{"formula": "TiV6Ga", "sg": "Amm2", "xc": "DFT-r2SCAN", "absolute value of the nuclear quadrupole coupling constant of gallium [MHz]": 11.0, "maximum gallium nuclear quadrupole resonance (NQR) frequency [MHz]": 5.49}
{"formula": "Bi₂Sc₅As₂", "sg": "Cmce", "xc": "DFT-r2SCAN", "absolute value of the nuclear quadrupole coupling constant of arsenic [MHz]": 15.2, "maximum arsenic nuclear quadrupole resonance (NQR) frequency [MHz]": 7.63}
{"formula": "CdLiKSe₂", "sg": "P3m1", "xc": "r²SCAN+rVV10", "absolute value of the nuclear quadrupole coupling constant of lithium [MHz]": 0.147, "maximum lithium nuclear quadrupole resonance (NQR) frequency [MHz]": 0.074, "main component V_zz of the EFG tensor at Cd [×10²¹ V/m²]": -4.85, "EFG asymmetry parameter η at the Cd site": 0.00}
{"formula": "In₂PdIrBa", "sg": "P4/nmm", "xc": "DFT-r2SCAN", "absolute value of the nuclear quadrupole coupling constant of palladium [MHz]": 125, "maximum palladium nuclear quadrupole resonance (NQR) frequency [MHz]": 37.6}